Formula	Space group	Method	Result	experimental value
Nb2Ir2SnSi	Pm	r2SCAN	ΔE_hull 68 meV atom⁻¹; cohesive energy per atom 6.56 eV/atom; density ρ 10.68 g cm⁻³; ΔHf (incl. SOC) -0.721 eV/atom	-
cesium rhenium chloride CsReCl4	#40	r2SCAN+rVV10	ΔE_hull 56 meV atom⁻¹; cohesive energy per atom 3.77 eV/atom; density ρ 4.42 g cm⁻³; ΔHf (incl. SOC) -1.426 eV/atom	-
zavaritskite (BiOF)	P4/nmm	r2SCAN	ΔE_hull 23 meV atom⁻¹; cohesive energy per atom 3.92 eV/atom; density ρ 8.88 g cm⁻³; ΔHf (incl. SOC) -1.747 eV/atom	density 9 g/cm³ (zavaritskite, measured specific gravity)
C32H36FeN4	#2	r2SCAN+rVV10	ΔE_hull 121 meV atom⁻¹; cohesive energy per atom 4.93 eV/atom; density ρ 1.46 g cm⁻³	-
Cs6H4S	Cmcm	r2SCAN+rVV10	ΔE_hull 24 meV atom⁻¹; cohesive energy per atom 2.10 eV/atom; density ρ 3.74 g cm⁻³	-
CsRb5Br6	C2/m	r2SCAN+rVV10	ΔE_hull 13 meV atom⁻¹; cohesive energy per atom 3.14 eV/atom; density ρ 3.49 g cm⁻³	-
potassium neptunium oxide KNp4O12	#12	r2SCAN+U	ΔE_hull 26 meV atom⁻¹; density ρ 6.60 g cm⁻³	-
LaCaSrSbO6	#2	r2SCAN	ΔE_hull 51 meV atom⁻¹; cohesive energy per atom 5.58 eV/atom; density ρ 5.52 g cm⁻³; ΔHf (incl. SOC) -2.841 eV/atom	-